Task: estimate the PBEsol+DMFT at 600 K with a fixed double counting result for Al2Fe3Ge4 in Cmcm, No. 63.
Answer: share of the density of states projected onto magnetic ions at the poorer gap edge in dynamical mean-field theory (0 if there is no gap or a wide band sets it) 0.00 %

Task: estimate the PBEsol+DMFT at 600 K with J = 0.75 eV and a fixed double counting result for NiCo2Ti11C11 in P4/mmm, No. 123 (j: 0.75, double counting: fixed, bands: pbesol, kelvin: 600).
Answer: share of the density of states projected onto magnetic ions at the poorer gap edge in dynamical mean-field theory (0 if there is no gap or a wide band sets it) 0.00 %

Q: What does PBEsol+DMFT at 600 K with a fixed double counting give for TiFe3N4 in I-42m, No. 121 (double counting: fixed, bands: pbesol, kelvin: 600)?
A: The share of the density of states projected onto magnetic ions at the poorer gap edge in dynamical mean-field theory (0 if there is no gap or a wide band sets it) is 0.00 %.

Task: estimate the PBEsol+DMFT at 600 K with a fixed double counting result for Co9Ge4B2 in I-42m, No. 121.
Answer: share of the density of states projected onto magnetic ions at the poorer gap edge in dynamical mean-field theory (0 if there is no gap or a wide band sets it) 0.00 %